DFT results

GaNiMn (P63/mmc, #194) was studied in MS-PBEl, where its net magnetic moment equals 3.57 μB per formula unit.
Within DFT (r2SCAN), PbAu3Sc4Ba (P4/nmm, #129) is found to have a magnetic moment of 0.00 μB/formula unit.